| crystal | symmetry | functional | remark | maximum-to-minimum directional phonon thermal conductivity ratio at 300 K from r²SCAN+U | lattice thermal conductivity along the least conductive direction at 300 K (r2SCAN+U) [W/m·K] | κl,avg (300 K, phonon BTE, r2SCAN+U) [W/m·K] |
|---|---|---|---|---|---|---|
| CuAl2O4 | I41/amd, #141 | Boltzmann equation in r2SCAN+U | without scattering by spins | 1.1 | 5.99 | 6.25 |